Calculated properties

InAu2La3 (space group P4/mmm, #123) by r2SCAN => La 5d contribution to N(EF) in states per eV per La atom 1.01, La 4f contribution to N(EF) in states per eV per La atom 0.12, Au 5d contribution to N(EF) in states per eV per Au atom 0.083, In 5s contribution to N(EF) in states per eV per In atom 0.046, In 5p contribution to N(EF) in states per eV per In atom 0.37
Pt2YCa (space group Pmn21, #31) by r2SCAN => Ca 3d contribution to N(EF) in states per eV per Ca atom 0.23, Y 4d contribution to N(EF) in states per eV per Y atom 0.42, Pt 5d contribution to N(EF) in states per eV per Pt atom 0.091
AgRhLa (space group Cmcm, #63) by r2SCAN => La 5d contribution to N(EF) in states per eV per La atom 0.58, La 4f contribution to N(EF) in states per eV per La atom 0.059, Rh 4d contribution to N(EF) in states per eV per Rh atom 0.40, Ag 4d contribution to N(EF) in states per eV per Ag atom 0.028
Y2GaTe (space group Cmcm) by r²SCAN+rVV10 => Y 4d contribution to N(EF) in states per eV per Y atom 0.95, Ga 4s contribution to N(EF) in states per eV per Ga atom 0.018, Ga 4p contribution to N(EF) in states per eV per Ga atom 0.25, Te 5s contribution to N(EF) in states per eV per Te atom 0.006, Te 5p contribution to N(EF) in states per eV per Te atom 0.085
Mg4Au5Ga (space group P4/mmm) by r2SCAN => Au 5d contribution to N(EF) in states per eV per Au atom 0.059, Ga 4s contribution to N(EF) in states per eV per Ga atom 0.17, Ga 4p contribution to N(EF) in states per eV per Ga atom 0.38
Ir2Co3 (space group P2/c, #13) by r2SCAN => Co 3d contribution to N(EF) in states per eV per Co atom 0.79, Ir 5d contribution to N(EF) in states per eV per Ir atom 0.79
V2Sn2TiS6 (space group C2/m, #12) by r2SCAN => Ti 3d contribution to N(EF) in states per eV per Ti atom 0.19, Sn 5s contribution to N(EF) in states per eV per Sn atom 0.061, Sn 5p contribution to N(EF) in states per eV per Sn atom 0.22, V 3d contribution to N(EF) in states per eV per V atom 0.71, S 3p contribution to N(EF) in states per eV per S atom 0.091
Ta3BaSe6 (space group P63/mcm, #193) by r²SCAN+rVV10 => Ba 5d contribution to N(EF) in states per eV per Ba atom 0.15, Ta 5d contribution to N(EF) in states per eV per Ta atom 1.00, Se 4p contribution to N(EF) in states per eV per Se atom 0.093
Ga3AgSr2Ge4 (space group P-4m2, #115) by r2SCAN => Sr 4d contribution to N(EF) in states per eV per Sr atom 0.17, Ag 4d contribution to N(EF) in states per eV per Ag atom 0.054, Ga 4s contribution to N(EF) in states per eV per Ga atom 0.093, Ga 4p contribution to N(EF) in states per eV per Ga atom 0.16, Ge 4s contribution to N(EF) in states per eV per Ge atom 0.057, Ge 4p contribution to N(EF) in states per eV per Ge atom 0.32
SnIn3Mg12 (space group P4/mmm, #123) by r2SCAN => In 5s contribution to N(EF) in states per eV per In atom 0.059, In 5p contribution to N(EF) in states per eV per In atom 0.69, Sn 5s contribution to N(EF) in states per eV per Sn atom 0.039, Sn 5p contribution to N(EF) in states per eV per Sn atom 0.44
Cu2Pt2Ti (space group C2/m, #12) by r2SCAN => Ti 3d contribution to N(EF) in states per eV per Ti atom 0.85, Pt 5d contribution to N(EF) in states per eV per Pt atom 0.28, Cu 3d contribution to N(EF) in states per eV per Cu atom 0.10
CoMo2 (space group I4/mcm, #140) by r2SCAN => Mo 4d contribution to N(EF) in states per eV per Mo atom 0.87, Co 3d contribution to N(EF) in states per eV per Co atom 0.75
Mo6AgSe4S4 (space group P1, #1) by r2SCAN => Ag 4d contribution to N(EF) in states per eV per Ag atom 0.11, Mo 4d contribution to N(EF) in states per eV per Mo atom 0.89, Se 4p contribution to N(EF) in states per eV per Se atom 0.28, S 3p contribution to N(EF) in states per eV per S atom 0.32
Sr2Ti2Sb2OF2 (space group I4/mmm) by r2SCAN => Sr 4d contribution to N(EF) in states per eV per Sr atom 0.004, Ti 3d contribution to N(EF) in states per eV per Ti atom 0.064, Sb 5s contribution to N(EF) in states per eV per Sb atom 0.00, Sb 5p contribution to N(EF) in states per eV per Sb atom 0.025, O 2p contribution to N(EF) in states per eV per O atom 0.003, F 2p contribution to N(EF) in states per eV per F atom 0.00
Ga3Cu4MgCa2 (space group P-4m2, #115) by r2SCAN => Ca 3d contribution to N(EF) in states per eV per Ca atom 0.48, Cu 3d contribution to N(EF) in states per eV per Cu atom 0.11, Ga 4s contribution to N(EF) in states per eV per Ga atom 0.048, Ga 4p contribution to N(EF) in states per eV per Ga atom 0.72
Pd3BiTe (space group P2/m) by r2SCAN => Pd 4d contribution to N(EF) in states per eV per Pd atom 0.40, Bi 6s contribution to N(EF) in states per eV per Bi atom 0.043, Bi 6p contribution to N(EF) in states per eV per Bi atom 0.68, Te 5s contribution to N(EF) in states per eV per Te atom 0.038, Te 5p contribution to N(EF) in states per eV per Te atom 0.73
Y2LaSb3 (space group Immm, #71) by r²SCAN+rVV10 => La 5d contribution to N(EF) in states per eV per La atom 0.12, La 4f contribution to N(EF) in states per eV per La atom 0.028, Y 4d contribution to N(EF) in states per eV per Y atom 0.11, Sb 5s contribution to N(EF) in states per eV per Sb atom 0.00, Sb 5p contribution to N(EF) in states per eV per Sb atom 0.084
HoIr (space group Pm-3m) by r2SCAN => Ho 5d contribution to N(EF) in states per eV per Ho atom 0.12, Ir 5d contribution to N(EF) in states per eV per Ir atom 0.34
Pt4TaHf (space group C2/m, #12) by r2SCAN => Hf 5d contribution to N(EF) in states per eV per Hf atom 0.30, Ta 5d contribution to N(EF) in states per eV per Ta atom 0.37, Pt 5d contribution to N(EF) in states per eV per Pt atom 0.11
Zr2S3 (space group P21/m, #11) by r2SCAN => Zr 4d contribution to N(EF) in states per eV per Zr atom 0.39, S 3p contribution to N(EF) in states per eV per S atom 0.040
CrMoB (space group Pnma, #62) by r2SCAN => Mo 4d contribution to N(EF) in states per eV per Mo atom 0.67, Cr 3d contribution to N(EF) in states per eV per Cr atom 1.07, B 2p contribution to N(EF) in states per eV per B atom 0.087
Y6Sb3As2Te (space group C2/m) by r²SCAN+rVV10 => Y 4d contribution to N(EF) in states per eV per Y atom 0.29, Sb 5s contribution to N(EF) in states per eV per Sb atom 0.001, Sb 5p contribution to N(EF) in states per eV per Sb atom 0.061, As 4s contribution to N(EF) in states per eV per As atom 0.001, As 4p contribution to N(EF) in states per eV per As atom 0.044, Te 5s contribution to N(EF) in states per eV per Te atom 0.002
Cu2ThSi2 (space group I4/mmm, #139) by r2SCAN => Th 6d contribution to N(EF) in states per eV per Th atom 0.36, Th 5f contribution to N(EF) in states per eV per Th atom 0.30, Cu 3d contribution to N(EF) in states per eV per Cu atom 0.071, Si 3p contribution to N(EF) in states per eV per Si atom 0.17
Ga3RhSr2 (space group P63/mmc, #194) by r2SCAN => Sr 4d contribution to N(EF) in states per eV per Sr atom 0.35, Rh 4d contribution to N(EF) in states per eV per Rh atom 0.42, Ga 4s contribution to N(EF) in states per eV per Ga atom 0.035, Ga 4p contribution to N(EF) in states per eV per Ga atom 0.43